| Crystal | Space group | Case | Method | Result |
|---|---|---|---|---|
| orthorhombic Ag2BaS2Se2Si | Fmm2, #42 | - | r²SCAN+rVV10 | nearest neighbours (Si–S) 2.12 Å; nearest neighbours (Si–Se) 2.28 Å; nearest neighbours (Ag–S) 2.64 Å; nearest neighbours (Ba–S) 3.29 Å |
| monoclinic H10N2O8P2 | P2_1/c, #14 | - | r²SCAN+rVV10 shifted to the HSE06 gap | refractive index at 589 nm (at 36° from c) 1.55; refractive index at 589 nm (along b) 1.57; refractive index at 589 nm (at 25° from a) 1.58 |
| monoclinic Co3Si5Y2 | C2/c, #15 | - | r²SCAN | elastic constant (C44) 100 GPa; elastic constant (C55) 87.1 GPa; elastic constant (C66) 114 GPa; elastic constant (C15) 9.0 GPa; elastic constant (C25) 0.5 GPa; elastic constant (C35) 3.5 GPa |
| trigonal CaCl6KPu | P-31c, #163 | - | r²SCAN+U | electrons per atom (filled shells, K 3p) 6.0; band centre from the valence band top (filled shells, K 3p) -12.70 eV; electrons per atom (filled shells, Pu 6d) 1.8; electrons per atom (filled shells, Pu 5f) 5.2; band centre from the valence band top (filled shells, Pu 5f) -0.56 eV; electrons per atom (filled shells, Cl 3p) 5.6 |
| orthorhombic Al3NO3 | Pnma, #62 | n-type conduction | HSE06 + SOC | highest power factor over relaxation time (300 K) 2.5 ×10¹⁰ W/(m K² s); highest power factor over relaxation time (600 K) 7.0 ×10¹⁰ W/(m K² s); highest power factor over relaxation time (900 K) 13 ×10¹⁰ W/(m K² s) |
| monoclinic MnSe4TiV | Cm, #8 | up-up-down-down spin configuration | mBEEF | net moment 0.00 μB per atom |
| Pd2Cu3 | C2/m | - | r²SCAN | mean Bader basin volume (Pd) 15.4 Å³; mean Bader basin volume (Cu) 11.3 Å³ |
| InAlS3 | Cmc21 | holes | r²SCAN + SOC | highest power factor over relaxation time (300 K) 22 ×10¹⁰ W/(m K² s); highest power factor over relaxation time (600 K) 40 ×10¹⁰ W/(m K² s); highest power factor over relaxation time (900 K) 54 ×10¹⁰ W/(m K² s) |
| rhombohedral Bi3CaMg3 | R-3, #148 | - | r²SCAN+rVV10 | states at Fermi level with spin-orbit coupling 0.32 per eV per atom |
| monoclinic PdSb3Sr3 | C2/m, #12 | NM calculation | r²SCAN | calculated band gap 0.00 eV |
| RuIrF6 | R-3 | at 600 K | r²SCAN | lattice thermal conductivity (a) 7.2 W/(m K); lattice thermal conductivity (b) 7.2 W/(m K); lattice thermal conductivity (c) 10 W/(m K) |
| orthorhombic BBaO4Sb | Pnma, #62 | Ba on the Sb site | DD-RSH-CAM | transition level above valence band (+3/0) 2.67 eV; transition level below conduction band (+3/0) 3.41 eV; transition level above valence band (0/-1) 2.73 eV; transition level below conduction band (0/-1) 3.35 eV |